Simulation summary

HfFe4Cu [F-43m] / DFT-r2SCAN / energy above the hull (EAH): 133 meV/atom / cohesive energy of the solid: 4.82 eV/atom / density of states at the Fermi level: 0.38 per eV per atom / unenhanced Sommerfeld coefficient γ: 5.40 mJ/(mol K²) / ρ_calc: 9.61 g/cm³ / formation enthalpy with spin-orbit coupling: -0.001 eV/atom
Sr2Pt4InGe3 [P-4m2] / DFT-r2SCAN / energy above the hull (EAH): 28 meV/atom / cohesive energy of the solid: 4.87 eV/atom / density of states at the Fermi level: 0.51 per eV per atom / unenhanced Sommerfeld coefficient γ: 12.0 mJ/(mol K²) / ρ_calc: 10.45 g/cm³ / formation enthalpy with spin-orbit coupling: -0.806 eV/atom
NbMnPt6 [P4/mmm] / DFT-r2SCAN / energy above the hull (EAH): 0.0 meV/atom / cohesive energy of the solid: 6.12 eV/atom / density of states at the Fermi level: 0.48 per eV per atom / unenhanced Sommerfeld coefficient γ: 9.12 mJ/(mol K²) / ρ_calc: 17.83 g/cm³ / formation enthalpy with spin-orbit coupling: -0.628 eV/atom
TaCo6Ti5 [Cmmm], at 5 GPa / PBEsol+DMFT / γ: 58.91 mJ/(mol K²)
VCo3 [Pm-3m], (111) surface, 6.0 Å film / PBEsol+DMFT / γ: 27.364 mJ/(mol K²)
TiCoSn [Pnma] / DFT-r2SCAN / energy above the hull (EAH): 122 meV/atom / cohesive energy of the solid: 4.47 eV/atom / density of states at the Fermi level: 0.48 per eV per atom / unenhanced Sommerfeld coefficient γ: 3.39 mJ/(mol K²) / ρ_calc: 7.52 g/cm³ / formation enthalpy with spin-orbit coupling: -0.249 eV/atom
SrScIrO6 [P312] / DFT-r2SCAN / energy above the hull (EAH): 92 meV/atom / cohesive energy of the solid: 5.41 eV/atom / density of states at the Fermi level: 0.52 per eV per atom / unenhanced Sommerfeld coefficient γ: 10.89 mJ/(mol K²) / ρ_calc: 5.44 g/cm³ / formation enthalpy with spin-orbit coupling: -2.090 eV/atom
ZrNbV2Ge2 [P4mm] / DFT-r2SCAN / energy above the hull (EAH): 10 meV/atom / cohesive energy of the solid: 5.51 eV/atom / density of states at the Fermi level: 0.42 per eV per atom / unenhanced Sommerfeld coefficient γ: 5.88 mJ/(mol K²) / ρ_calc: 7.39 g/cm³
CoPb2 [I4/mcm] / PBEsol+DMFT / γ: 8.694 mJ/(mol K²)
Tl2CdSnS4 [I-42m] / r2SCAN+rVV10 / heat capacity C_v at 50 K: 90.4 J/(mol K) / heat capacity C_v at 100 K: 137.6 J/(mol K) / heat capacity C_v at 200 K: 176.0 J/(mol K) / heat capacity C_v at 298 K: 188.0 J/(mol K) / heat capacity C_v at 600 K: 196.8 J/(mol K) / heat capacity C_v at 1000 K: 198.4 J/(mol K)
La2AgAuGe2 [P3m1] / DFT-r2SCAN / energy above the hull (EAH): 2 meV/atom / cohesive energy of the solid: 4.50 eV/atom / density of states at the Fermi level: 0.12 per eV per atom / unenhanced Sommerfeld coefficient γ: 1.62 mJ/(mol K²) / ρ_calc: 8.40 g/cm³ / formation enthalpy with spin-orbit coupling: -0.856 eV/atom
NbHgI4 [C2/m] / PBEsol+DMFT / γ: 14.208 mJ/(mol K²)
HfNbC2 [P-6m2] / PBEsol+DMFT / γ: 2.720 mJ/(mol K²)
Pt2RhCoAl4 [Cmmm] / PBEsol+DMFT / γ: 7.296 mJ/(mol K²)
Ag2Zn3Al2 [C2/m] / DFT-r2SCAN / energy above the hull (EAH): 61 meV/atom / cohesive energy of the solid: 2.45 eV/atom / density of states at the Fermi level: 0.28 per eV per atom / unenhanced Sommerfeld coefficient γ: 4.62 mJ/(mol K²) / ρ_calc: 7.06 g/cm³
L1₂-ordered Pd3Ag, -0.75% biaxial strain in the (001) plane / PBEsol+DMFT / γ: 12.144 mJ/(mol K²)